DFT results

KBiPtHfO6 in R3 was studied in r²SCAN+rVV10, where its magnetic moment per atom equals 0.00 μ_B/atom.
Within r²SCAN+rVV10, PbFCl-type CaIF is found to have a mass density of 4.31 g/cm^3, a ΔE vs. competing phases of -16 meV/atom and a crystal binding energy relative to isolated atoms of 4.60 eV/atom.